First-principles data

orthorhombic AgCs3CuI in Pmma, superlattice with 2/2 periodicity by DFT-r2SCAN -> mean nearest-neighbor distance d_NN(Ag) 3.729 angstrom